Calculated properties

1. tetradymite-type Hf₂PTe₂ (R3̄m): r2SCAN+rVV10 interband ε2 (0.5 eV) 19, interband ε2 (0.75 eV) 14, interband ε2 (1 eV) 5.5, interband ε2 (1.25 eV) 5.1, interband ε2 (1.5 eV) 5.1, interband ε2 (2 eV) 7.1